## monoclinic W$_2$Se$_3$Te (Pm), nanosheet, 1 ML
DFT-LDA results
remark: doubtful: the gap is so narrow that the bands may be crossed or inverted
computed E$_g$ (direct): 0.229 eV

## orthorhombic GeH$_3$Cl (Cmc2$_1$), at 2 GPa
r²SCAN+D3(BJ) results
computed E$_g$ (direct): 5.208 eV